Nb3CrMn8 (Cm, #8); r²SCAN; total magnetization per formula unit 8.84 Bohr magnetons
Hf2CoIn (Fm-3m, #225); r2SCAN+rVV10; total magnetization per formula unit 0.00 Bohr magnetons
TaPt7 (P4/mmm, #123); r²SCAN; total magnetization per formula unit 0.00 Bohr magnetons
IrCo4Ni (C2, #5); GGA-PBEsol (remark: doubtful; another spin order may be lower); total magnetization per formula unit 7.15 Bohr magnetons
LiSrP (P-6m2, #187); HSEsol; total magnetization per formula unit 0.00 Bohr magnetons
FePdB2 (I-4m2, #119); GGA-PBE (remark: another spin order may be lower); total magnetization per formula unit 0.86 Bohr magnetons
Ba2Mn2Bi2O (P63/mmc, #194); HSEsol (remark: not the ground state); total magnetization per formula unit 9.99 Bohr magnetons
ScSnH (Cmcm); r²SCAN; total magnetization per formula unit 0.00 Bohr magnetons
InGaAl8Bi2Sb8 (P3m1, #156); r2SCANh; total magnetization per formula unit 0.00 Bohr magnetons
dirubidium molybdate (C2/m, #12); r2SCAN+rVV10; total magnetization per formula unit 0.00 Bohr magnetons
SrRu2Al2B (P4/mmm); r²SCAN; total magnetization per formula unit 0.00 Bohr magnetons
SrMnBiF (P4/nmm, #129); r²SCAN; total magnetization per formula unit 0.00 Bohr magnetons